compound & space group & theory & formation energy from the elements [eV per atom] \\
\hline
La6CuAu & I4/mmm & r²SCAN & -0.23 \\